Simulation summary

Within rSCAN, NaBrF2 (P63/mmc, no. 194) is found to have a cell volume (Z = 2) of 142.0 Å³.
Within PBEsol, CuLuO2 (R-3m, no. 166) is found to have a unit cell volume (hexagonal axes, 12 atoms) of 171.6 Å³.